orthorhombic Li2O6TeTi in #34; r2SCAN meta-GGA; calculated Kane energy at the minimum direct band gap 0.03 eV
orthorhombic stannous telluride in #62, gap: HSE06, wavelength: 589, thickness: 500; r2SCAN+rVV10; calculated Kane energy at the minimum direct band gap 0.02 eV
Gd2Zr2O7 in Fd-3m, gap: HSE06, wavelength: 589, thickness: 500; r2SCAN meta-GGA; calculated Kane energy at the minimum direct band gap 0.05 eV